Simulation summary

Q: What does SCAN+rVV10 give for Y2Ag (space group P-62m) (at 1 GPa)?
A: The computed energy band gap is 0.00 eV.

Task: estimate the DD-RSH-CAM with spin-orbit coupling result for HgCdTe2 (space group Pbam).
Answer: computed energy band gap 1.19 eV

Q: What does r2SCANh give for CsBi2NbSe6 (space group C2/m)?
A: The computed energy band gap is 1.27 eV.

Q: What does HSE06 give for BaAuScSe2S (space group Cmcm)?
A: The computed energy band gap is 1.67 eV.

Task: estimate the GW (G₀W₀@r2SCAN) result for Ga5N2P2As (space group Imm2) (-2% uniaxial strain along [010]).
Answer: computed energy band gap 1.24 eV

Task: estimate the HSE06 result for MgGaAlTe4 (space group I-4).
Answer: computed energy band gap 2.25 eV

Task: estimate the rev-vdW-DF2 result for C2HgN2 (space group I-42d) (+3% shear strain between [110] and [001]) (remark: doubtful: it relaxed to a cell whose proportions differ from the given one's by over 8%).
Answer: computed energy band gap 4.34 eV

Task: estimate the HSE06 result for CdMg2Te3 (space group Imm2).
Answer: computed energy band gap 2.72 eV

Task: estimate the HSE06 result for Sn2Pb3Si3 (space group Cmm2) (+1% biaxial strain in the (001) plane, other dimensions held).
Answer: computed energy band gap 0.00 eV

Task: estimate the HSE06 result for Cu2FeGaS4 (space group P21).
Answer: computed energy band gap 1.70 eV

Q: What does HSE06 give for Ba2TaO4 (space group I4/mmm) (at 2 GPa)?
A: The computed energy band gap is 0.00 eV.

Q: What does HSE06 give for Li5NiCl8 (space group Cmmm)?
A: The computed energy band gap is 1.31 eV.

Q: What does r2SCAN+rVV10 give for Fe2PdS4 (space group Cm)?
A: The computed energy band gap is 0.00 eV.

Task: estimate the r2SCAN result for gallium oxide (space group I23) (no spin).
Answer: computed energy band gap 2.42 eV
Experimentally, Ga2O3 (monoclinic, C2/m) has a band gap of 4.9 eV.

Q: What does HISS give for Sc6TeSe4 (space group C2/m)?
A: The computed energy band gap is 0.00 eV.

Q: What does r2SCAN give for Ba2CdF6 (space group Immm)?
A: The computed energy band gap is 5.44 eV.

Q: What does HSE06 give for Tl2CuAsCl6 (space group Fm-3m)?
A: The computed energy band gap is 1.51 eV.

Task: estimate the HSE06 result for CsRbRu2O8 (space group C2/m).
Answer: computed energy band gap 1.57 eV

Q: What does HSE06 give for K3CdCr2Cl9 (space group P-3m1)?
A: The computed energy band gap is 1.39 eV.

Q: What does HSE06 give for lithium iodide (space group I4/mmm)?
A: The computed energy band gap is 4.43 eV.
In the lab, LiI (rock salt, Fm-3m) shows a band gap of 6.1 eV (mostly low-temperature values).

Task: estimate the LDA result for the (11-20) surface of Ba3Ca (space group P-6m2) (6.3 Å film).
Answer: computed energy band gap 0.00 eV

Task: estimate the HISS+SOC result for ZrMoS4 (space group Pm) (remark: doubtful).
Answer: computed energy band gap 0.30 eV

Task: estimate the HSE06 result for gadolinium iodate (space group P21/c).
Answer: computed energy band gap 4.91 eV

Task: estimate the HSEsol result for a (100)-oriented CaNiPN surface (space group P4/nmm) (10.9 Å film).
Answer: computed energy band gap 0.00 eV